{"formula": "HgC4N2H4Cl2", "sg": "Imma", "xc": "r²SCAN+rVV10", "isochoric heat capacity (50 K) [J/(mol K)]": 60, "isochoric heat capacity (100 K) [J/(mol K)]": 99, "isochoric heat capacity (200 K) [J/(mol K)]": 133, "isochoric heat capacity (298 K) [J/(mol K)]": 160, "isochoric heat capacity (600 K) [J/(mol K)]": 226, "isochoric heat capacity (1000 K) [J/(mol K)]": 269}
{"formula": "CsZnH3", "sg": "P21/c, monoclinic", "xc": "r2SCAN", "isochoric heat capacity (50 K) [J/(mol K)]": 35.5, "isochoric heat capacity (100 K) [J/(mol K)]": 47.0, "isochoric heat capacity (200 K) [J/(mol K)]": 63.0, "isochoric heat capacity (298 K) [J/(mol K)]": 75.5, "isochoric heat capacity (600 K) [J/(mol K)]": 99.5, "isochoric heat capacity (1000 K) [J/(mol K)]": 113.0}
{"formula": "CoCrS3", "sg": "P21/m, monoclinic", "xc": "r2SCAN", "vibrational entropy (50 K) [J/(mol K)]": 5.0, "vibrational entropy (100 K) [J/(mol K)]": 24.0, "vibrational entropy (200 K) [J/(mol K)]": 73.5, "vibrational entropy (298 K) [J/(mol K)]": 114.0, "vibrational entropy (600 K) [J/(mol K)]": 194.5, "vibrational entropy (1000 K) [J/(mol K)]": 257.0}
{"formula": "orthorhombic ZrRuP", "xc": "r2SCAN", "energy above hull [meV/atom]": 0.0, "cohesive energy [eV/atom]": 6.34, "states at Fermi level [per eV per atom]": 0.60, "unenhanced Sommerfeld coefficient [mJ/(mol K²)]": 4.23, "density [g/cm³]": 8.10}